{"formula": "BaPdPtIn2", "sg": "P4/nmm, no. 129", "xc": "DFT-r2SCAN", "magnetic moment [Bohr magnetons per atom]": 0.00}
{"formula": "Ag2Ga2Te3S", "sg": "C2, no. 5", "xc": "DFT (LDA)", "remark": "doubtful: it includes the strain energy of another functional's geometry", "mixing energy relative to AgGaS2 and AgGaTe2 in the I-42d structure [meV/atom]": 19.15}
{"formula": "δ-GaSe", "case": "H_{i} defect, at the chemical potential limit most favorable to the defect", "xc": "r²SCAN+rVV10 with HSE06 band edges", "defect formation energy E^f for a mid-gap Fermi level [eV]": 1.66}
{"formula": "InP/Cd0.875Mg0.125S0.8125Se0.1875 heterostructure on InP(110)", "xc": "HSE06 + SOC", "valence band offset (InP relative to Cd0.875Mg0.125S0.8125Se0.1875) [eV]": 0.901, "calculated band gap Eg of InP [eV]": 1.384, "calculated band gap Eg of Cd0.875Mg0.125S0.8125Se0.1875 [eV]": 2.162}
{"formula": "KInS2", "sg": "R-3m, no. 166", "xc": "DFT-HSE06", "calculated band gap [eV]": 2.93}
{"formula": "InAl(OH)2F4", "sg": "Imma, no. 74", "xc": "DFT-HSE06", "average volume per atom [Å³ per atom]": 14.5}
{"formula": "SrTiO3", "sg": "R-3c", "xc": "r²SCAN shifted to the HSE06 gap", "direct absorption edge (α = 1 μm⁻¹) [eV]": 3.73, "calculated E_onset − Eg [eV]": 0.32, "direct absorption edge (α = 10 μm⁻¹) [eV]": 4.05, "direct-transition absorption coefficient α(589 nm) [per μm]": 0.00, "theoretical maximum power conversion efficiency of a 0.5 μm thick solar cell from direct absorption [%]": 0.5}
{"formula": "PbPtCrO6", "sg": "P-31c, no. 163", "xc": "DFT-HSE06", "calculated direct gap Eg^dir [eV]": 1.42, "calculated fundamental gap including spin–orbit effects [eV]": 1.37}